DFT results

crystal & symmetry & case & method & result \\
\hline
HfCu₂ & P6/mmm & - & DFT-r2SCAN & reflectance at 450 nm 51 %; reflectance at 550 nm 64 %; reflectance at 633 nm 65 %; reflectance at 650 nm 65 % \\
lutetium oxide (110) (Ia3̄) on InGaP₂(112) (P4̄m2) [zincblende (110)] & - & - & r2SCAN+rVV10 & work of interfacial separation 0.80 J/m^2; minimum atom–atom distance between film and substrate 1.92 Å; interface dipole barrier -1.75 eV \\
Ca₂AgGe & P4/mmm & - & DFT-r2SCAN & volume-specific absorption cross-section σ_abs/V of a small sphere in H₂O (400–700 nm) 34 μm²/μm³; volume-specific absorption cross-section σ_abs/V of a small sphere in H₂O (700–1350 nm) 3.3 μm²/μm³ \\
Fe₃Co & P4/nmm & - & r2SCAN + SOC & mL(Co) with spins along the c direction 0.066 μB; Co orbital moment for magnetization along the a axis 0.068 μB \\
Ta4Nb2Au3C3 & C2/c & - & DFT-r2SCAN & average QTAIM charge of Ta 1.59 e; average QTAIM charge of Nb 1.47 e; average QTAIM charge of Au -1.07 e; average QTAIM charge of C -2.02 e \\
Zn₁₂Ti₂₃SiO₆₀ & Cm & no spin & DFT-r2SCAN & mass per unit volume 3.78 g/cm^3; E_coh 5.91 eV atom⁻¹ \\
ScAs₃O₉ & Cc & at 600 K & DFT-r2SCAN & percentage ratio of third-order to harmonic forces under classical thermal sampling 22; four-phonon scattering as a percentage of all scattering of heat-carrying phonons 41; 100 × κC/(κP + κC) 57 \\
Ti2V2Ru & I4/mmm & - & DFT-r2SCAN & elongation of the Wulff polyhedron 1; equilibrium crystal shape (ECS) flatness 1.04; weighted surface energy of the Wulff shape 2.46 J/m^2; nanoparticle formation energy (size 5 nm) -0.074 eV atom⁻¹; Wulff shape sphericity Ψ 0.97 \\